First-principles data

PBE gives KIr2O6 [Fd-3m] a crystal density of 6.63 g/cc, a crystal binding energy relative to isolated atoms of 4.73 eV atom⁻¹ and a N(E_F) of 0.84 per eV per atom.